First-principles data

Crystal; Symmetry; Case; Method; Remark; Result; experiment
Sr3AgSn3; C2/m; -; DFT (r2SCAN); -; "energy above the convex hull 3 meV per atom; cohesive energy E_c 3.28 eV per atom; total DOS at the Fermi energy 0.26 per eV per atom; bare Sommerfeld coefficient 4.34 mJ/(mol K²); ρ_calc 5.44 g/cc; E_form (SOC) -0.701 eV per atom"; -
C15 TaV₂; -; -; PBEsol+DMFT; -; electronic heat capacity coefficient 17.640 mJ/(mol K²); -
rhombohedral CrMo₂O₆V; R3; -; PBEsol+DMFT; -; electronic heat capacity coefficient 15.67 mJ/(mol K²); -
rhombohedral NbNi₅Sn₅Ti₄; R3m; -; DFT (r2SCAN); -; "energy above the convex hull 10 meV per atom; cohesive energy E_c 4.83 eV per atom; total DOS at the Fermi energy 0.30 per eV per atom; bare Sommerfeld coefficient 10.8 mJ/(mol K²); ρ_calc 7.51 g/cc; E_form (SOC) -0.512 eV per atom"; -
amorphous boron aluminum oxynitride (Al/(B+Al) = 0.3, N/(N+O) = 0.32); -; -; r2SCAN+rVV10; a learned potential made the glass; "vibrational entropy at 300 K 1.36 k_B per atom; E_ZPE 123 meV per atom"; -
MoRh2Al; P4/mmm; -; DFT (r2SCAN); -; "lowest q = 0 optical phonon frequency ν_opt (minus sign if imaginary) 143.7 cm^-1; directionally averaged linear coefficient of thermal expansion (CTE) at 300 K 7.852 ×10⁻⁶ K⁻¹; mean Gruneisen parameter ⟨γ⟩ (300 K) 2.158; heat capacity at constant pressure (300 K) 93.32 J/(mol K); entropy at 298.15 K 111.36 J/(mol K)"; -
orthorhombic Al₆Cu₅; Immm; -; DFT (r2SCAN); -; "energy above the convex hull 49 meV per atom; cohesive energy E_c 3.91 eV per atom; total DOS at the Fermi energy 0.23 per eV per atom; bare Sommerfeld coefficient 5.8 mJ/(mol K²); ρ_calc 5.31 g/cc"; -
monoclinic K₂Na₃O₁₀P₃; C2/c; -; DFT (r2SCAN); -; "50 K vibrational entropy 32 J/(mol K); 100 K vibrational entropy 115 J/(mol K); 200 K vibrational entropy 265 J/(mol K); 298 K vibrational entropy 382 J/(mol K); 600 K vibrational entropy 634 J/(mol K); 1000 K vibrational entropy 844 J/(mol K)"; -
orthorhombic Al₅Co₃GeRu₃; Cmm2; -; PBEsol+DMFT; -; electronic heat capacity coefficient 12.12 mJ/(mol K²); -
orthorhombic At₂BrZr; Cmcm; -; r2SCAN+rVV10; -; "energy above the convex hull 7 meV per atom; total DOS at the Fermi energy 0.25 per eV per atom; bare Sommerfeld coefficient 2.36 mJ/(mol K²); ρ_calc 6.51 g/cc; E_form (SOC) -0.985 eV per atom"; -
tetragonal NbScTi; P4/nmm; -; DFT (r2SCAN); -; "energy above the convex hull 62 meV per atom; cohesive energy E_c 4.99 eV per atom; total DOS at the Fermi energy 0.87 per eV per atom; bare Sommerfeld coefficient 6.18 mJ/(mol K²); ρ_calc 5.06 g/cc"; -
Sr2Pt2Bi3; C2/m; -; r2SCAN+rVV10; -; "energy above the convex hull 127 meV per atom; cohesive energy E_c 4.03 eV per atom; total DOS at the Fermi energy 0.56 per eV per atom; bare Sommerfeld coefficient 9.24 mJ/(mol K²); ρ_calc 10.46 g/cc; E_form (SOC) -0.576 eV per atom"; -
LaRhPdIn; P-3m1; -; DFT (r2SCAN); -; "energy above the convex hull 30 meV per atom; cohesive energy E_c 4.73 eV per atom; total DOS at the Fermi energy 0.55 per eV per atom; bare Sommerfeld coefficient 5.16 mJ/(mol K²); ρ_calc 8.90 g/cc"; -
trigonal Cu₄SSeTe₂; P3m1; (101̄0) biaxial strain, ε = +2%; PBEsol+DMFT; -; electronic heat capacity coefficient 12.688 mJ/(mol K²); -
tetragonal CCrFe₂Sn; P4/mmm; ε_[001] = +3%, uniaxial; PBEsol+DMFT; -; electronic heat capacity coefficient 107.15 mJ/(mol K²); -
hexagonal NbS₂; P6₃mc; -; PBEsol+DMFT; -; electronic heat capacity coefficient 5.187 mJ/(mol K²); NbS2 (phase not stated): Sommerfeld coefficient = 10.71 mJ/(mol K²)
orthorhombic Ca₃Ga₂Ge₂; Immm; -; DFT (r2SCAN); -; "energy above the convex hull 0.0 meV per atom; cohesive energy E_c 3.52 eV per atom; total DOS at the Fermi energy 0.24 per eV per atom; bare Sommerfeld coefficient 3.92 mJ/(mol K²); ρ_calc 4.01 g/cc"; -
CuAu-I ordered InGaAs2; P-4m2; -; hybrid HSE06, quasi-harmonic to first order, at constant pressure, with the electrons' part, if any; -; isobaric molar heat capacity at 300 K using the HSE06 hybrid functional 94.4 J/(mol K); -
tetragonal Be₃Pt₄Ta; P4/mmm; -; DFT (r2SCAN); -; "energy above the convex hull 0.0 meV per atom; cohesive energy E_c 6.03 eV per atom; total DOS at the Fermi energy 0.28 per eV per atom; bare Sommerfeld coefficient 5.28 mJ/(mol K²); ρ_calc 16.43 g/cc; E_form (SOC) -0.756 eV per atom"; -
monoclinic CaO₁₂P₃V₂; C2; -; r2SCAN+U; -; "constant-volume heat capacity at 50 K 41 J/(mol K); constant-volume heat capacity at 100 K 115 J/(mol K); constant-volume heat capacity at 200 K 227 J/(mol K); constant-volume heat capacity at 298 K 295 J/(mol K); constant-volume heat capacity at 600 K 389 J/(mol K); constant-volume heat capacity at 1000 K 425 J/(mol K)"; -
MgTiTeO6; P42nm; -; r2SCAN+U, quasi-harmonic to first order, at constant pressure, with the electrons' part, if any; -; C_p(300 K) from r2SCAN+U 162.0 J/(mol K); -
VO2; Fmm2; on the lattice of TaO2; PBEsol+DMFT; -; electronic heat capacity coefficient 23.373 mJ/(mol K²); -
monoclinic Ga₂O₇V₂; C2/m; -; PBEsol+DMFT; -; electronic heat capacity coefficient 43.15 mJ/(mol K²); -
orthorhombic GeRu₂SiZr; Pmmn; 2/2 superlattice; PBEsol+DMFT; -; electronic heat capacity coefficient 5.490 mJ/(mol K²); -
tetragonal Fe₂Rh₃; I4/mmm; -; DFT (r2SCAN); -; "energy above the convex hull 12 meV per atom; cohesive energy E_c 5.31 eV per atom; total DOS at the Fermi energy 0.27 per eV per atom; bare Sommerfeld coefficient 3.25 mJ/(mol K²); ρ_calc 10.23 g/cc"; -
Pd2Au2Zn; I4/mmm; -; DFT (r2SCAN); -; "energy above the convex hull 0.0 meV per atom; cohesive energy E_c 3.63 eV per atom; total DOS at the Fermi energy 0.25 per eV per atom; bare Sommerfeld coefficient 2.95 mJ/(mol K²); ρ_calc 14.36 g/cc; E_form (SOC) -0.326 eV per atom"; -
tetragonal Ag₃Cl₈K₂; P4/mmm; -; r2SCAN+rVV10; -; "energy above the convex hull 49 meV per atom; cohesive energy E_c 2.78 eV per atom; total DOS at the Fermi energy 0.21 per eV per atom; bare Sommerfeld coefficient 6.4 mJ/(mol K²); ρ_calc 3.45 g/cc"; -
TiTaRh2; P4/mmm; -; DFT (r2SCAN); -; "energy above the convex hull 13 meV per atom; cohesive energy E_c 6.55 eV per atom; total DOS at the Fermi energy 0.40 per eV per atom; bare Sommerfeld coefficient 3.80 mJ/(mol K²); ρ_calc 11.92 g/cc; E_form (SOC) -0.669 eV per atom"; -
hexagonal IrSn₂Y₆; P6̄2m; -; DFT (r2SCAN); -; "energy above the convex hull 46 meV per atom; cohesive energy E_c 5.00 eV per atom; total DOS at the Fermi energy 0.76 per eV per atom; bare Sommerfeld coefficient 16.11 mJ/(mol K²); ρ_calc 6.42 g/cc; E_form (SOC) -0.734 eV per atom"; -
monoclinic Ag₂CuZn₆; C2/c; -; DFT (r2SCAN); -; "energy above the convex hull 68 meV per atom; cohesive energy E_c 2.05 eV per atom; total DOS at the Fermi energy 0.21 per eV per atom; bare Sommerfeld coefficient 4.32 mJ/(mol K²); ρ_calc 8.31 g/cc"; -
tetragonal Ga₄PtRu₂; I4/mmm; -; DFT (r2SCAN); -; "energy above the convex hull 93 meV per atom; cohesive energy E_c 4.64 eV per atom; total DOS at the Fermi energy 0.43 per eV per atom; bare Sommerfeld coefficient 7.07 mJ/(mol K²); ρ_calc 10.55 g/cc; E_form (SOC) -0.399 eV per atom"; -
cubic CaTe₈Y₆; Fm3̄m; -; r2SCAN+rVV10; -; "energy above the convex hull 24 meV per atom; cohesive energy E_c 4.88 eV per atom; total DOS at the Fermi energy 0.32 per eV per atom; bare Sommerfeld coefficient 11.2 mJ/(mol K²); ρ_calc 5.74 g/cc; E_form (SOC) -1.654 eV per atom"; -